| crystal | functional | result |
|---|---|---|
| cubic Cu₃TaS₄(110) grown on cubic Ge(110) | r2SCAN+rVV10 | d_min (film–substrate) 2.35 Å |
| Pm-3m CoAl(100) on Pmn21 Cu2HgSiS4(010) | r2SCAN+rVV10 | d_min (film–substrate) 2.13 Å; interface dipole barrier -0.68 eV |
| orthorhombic Y₃Ge₄(001) grown on orthorhombic InGaN₂(100) [wurtzite (11-20)] | r2SCAN+rVV10 | d_min (film–substrate) 1.93 Å; interface dipole barrier 0.220 eV |
| C49 ZrSi₂(010) grown on hexagonal AlN(112̄0) | r2SCAN+rVV10 | d_min (film–substrate) 2.18 Å |